Calculated properties

Task: estimate the r²SCAN result for AcBiO4 (I41/amd, #141).
Answer: unit cell volume (Z = 4) 356.6 Å³

Q: What does r²SCAN give for Al2Rh3Sc (P4/mmm, #123)?
A: The volume of the conventional unit cell is 85.74 Å³ and the number of formula units Z is 1.